* CClN (Imm2, orthorhombic): GLLB-SC harmonic mean of the directional hole effective masses 1.884 m0
* HfSiS(001) on a Cu2HgGeS4(001) substrate: r²SCAN+rVV10 (remark: this method failed a lab check: work of separation) work of separation 0.38 J/m²
* SiGe (Pmma): CHGNet 0.3.0 (machine-learned potential) energy difference ΔE with respect to the zincblende phase 6.05 meV atom⁻¹
* Ti2VO5 (C2/c, monoclinic): r²SCAN+U per-atom electron population of the occupied Ti(3d) states 1.9, titanium 3d band centre (filled states only, valence band top at zero) -5.68 eV, per-atom electron population of the occupied V(3d) states 3.4, vanadium 3d band centre (filled states only, valence band top at zero) -1.36 eV, per-atom electron population of the occupied O(2p) states 4.9, oxygen 2p band centre (filled states only, valence band top at zero) -5.13 eV
* C10Cl8 (P21/c), O on Cl's site, site 4e at 0.25 0.57 0.26, in equilibrium with the phases into which the crystal would decompose: r²SCAN+rVV10 with HSE06 band edges midgap formation energy 1.11 eV
* Sr2Ag2PAs (P-6m2), at 3 GPa: DFT-HSE06 volume per atom 23.0 Å3/atom
* Hf6CN (P312, trigonal): DFT-r2SCAN electronic DOS in a window of about ±0.4 eV centered on the Fermi energy 0.598 states/eV per atom
* Ti5Zn (Cmmm, orthorhombic): DFT-r2SCAN second-order elastic constant C11 145 GPa, second-order elastic constant C12 97.7 GPa, second-order elastic constant C13 82.3 GPa, second-order elastic constant C22 144 GPa, second-order elastic constant C23 91.4 GPa, second-order elastic constant C33 145 GPa
* Na2SnAs2Se6 (P-3, trigonal): r²SCAN+rVV10 ΔH_f -0.58 eV/atom
* Ti4MoSe4 (I4/m, tetragonal): DFT-r2SCAN volume per atom 18.0 Å3/atom
* Yb (Fm-3m): DFT-r2SCAN ΔH_f 0.00 eV/atom
* K2Se3(100) on an YF3(010) substrate: r²SCAN+rVV10 work of separation 0.304 J/m², smallest cross-interface atomic separation 2.62 Å, dipole potential step across the interface 0.0918 eV
* MnCoSi2 (P2_1, monoclinic), double counting: fixed, bands: pbesol, kelvin: 600: PBEsol+DMFT at 600 K with a fixed double counting spectral weight on magnetic ions normalised to the total at the poorer edge of the DMFT energy gap, assigned 0 if there is no gap or a broad band sets it 0.00 %
* Sc2CuGe2 (C2/m), W substituting for Sc (15-fold site), 1 in 12: HISS electronic DOS in a window of about ±0.4 eV centered on the Fermi energy 0.323 states/eV per atom
* ScPdAg (Cmcm, orthorhombic): DFT-PBEsol volume per atom 17.0 Å3/atom
* FeBO3 (iron(III) borate) (P6_3/mmc, hexagonal): r²SCAN+U shifted to the HSE06 gap n_∞ 1.89, clamped-ion dielectric permittivity ε(∞) 3.58, n(589 nm) 1.99, optical birefringence (λ → ∞) 0.025, birefringence at 589 nm 0.046, Abbe number (ν_d) 10 [experiment: FeBO3 (calcite type, R-3c): refractive index 2.1 (single crystal, at 525 nm)]
* BiAl2S4 (P4/nnc, tetragonal), interstitial hydrogen atom: r²SCAN with HSE06 band edges ZPL position for hole capture by a center of charge -1 2.10 eV, reorganisation energy λ for hole capture by a centre of charge -1 1.67 eV
* Ga4Al3As7 (R3, rhombohedral): PET-MAD-S 1.6 (machine-learned potential) Debye temperature Θ_D from the average sound velocity 344.9 K
* Y2Ir3Cu (P6_3/mmc, hexagonal): DFT-r2SCAN volume per atom 17.5 Å3/atom
* Ta6Co6Si (R-3m, rhombohedral): DFT-r2SCAN (remark: the magnetic order is undecided) site magnetic moment (max.) 1.63 μB, magnetic polarization J 0.00 T, modulus of the electron spin polarization P(E_F) 0.00 %, magnetic energy difference ΔE = E_other − E_FM (lowest-energy other order) -1 meV per magnetic atom
* HfPd6Ga (P4/mmm): DFT-r2SCAN small-sphere absorption in water over the 400–700 nm range 9.9 μm²/μm³, small-sphere absorption in water over the 700–1350 nm range 3.3 μm²/μm³
* MgCu2Si2 (I4/mmm): DFT-r2SCAN small-sphere absorption in water over the 400–700 nm range 15 μm²/μm³, small-sphere absorption in water over the 700–1350 nm range 8.9 μm²/μm³
* Sc6As3Se2S (C2/m, monoclinic): DFT-r2SCAN G 60.6 GPa, elastic modulus 149 GPa, lateral contraction ratio ν 0.23, volumetric mass density 4.72 g/cm3, bulk modulus under hydrostatic loading 90.3 GPa, Ranganathan–Ostoja-Starzewski anisotropy index 0.44
* MgHfNi2 (Cmmm, orthorhombic): DFT-r2SCAN lattice parameter a 4.421 Å, unit-cell parameter b 4.425 Å, lattice parameter c 6.218 Å, volumetric mass density 8.740 g/cm3, average nearest-neighbor distance 2.675 Å, Ni–neighbour distance averaged over the 14 closest atoms 2.883 Å